With DFT (r2SCAN), we obtain for Cu2Co2Te5Se (Pmmn) a cell volume of 448.6 Å³ and a number of formula units Z of 2. With DFT-PBEsol, we obtain for Ga4AlP4Sb (Imm2) a cell volume of 433.1 Å³ and a number of formula units Z of 2. Calculations on MgLi6I8 (Fm-3m) with DFT-PBEsol yield a cell volume (Z = 4) of 1647 Å³ and a volume per atom of 27.45 Å³. With DFT-PBEsol, we obtain for Ga4Ca2Na (Immm) a cell volume (Z = 2) of 321.3 Å³. With r²SCAN+D4, we obtain for Sb3AsTe6 (Cm) a cell volume of 640.2 Å³ and a number of formula units Z of 2. Calculations on SnO2 (P3121) with DFT-PBE yield a cell volume (9 atoms) of 165.3 Å³. With PET-OMAD-S (machine-learned potential), we obtain for In5Sr (P6/mmm) a cell volume (Z = 1) of 159.2 Å³. With vdW-DF-cx, we obtain for PtHfSi (F-43m) a cell volume of 223.1 Å³ and a number of atoms in the cell of 12. Calculations on TiPuCaO6 (P-31c) with DFT (r2SCAN) yield a cell volume of 243.7 Å³ and a number of formula units Z of 2. Calculations on Tl4As3Bi (Amm2) with DFT-PBEsol yield a cell volume of 523.4 Å³ and a number of formula units Z of 2. Calculations on Ge3SiO8 (Cmmm) with HSEsol yield a cell volume of 208.8 Å³ and a number of formula units Z of 2. Calculations on HfMoP (P-62m) with DFT (r2SCAN) yield a cell volume of 140.5 Å³ and a number of atoms in the cell of 9.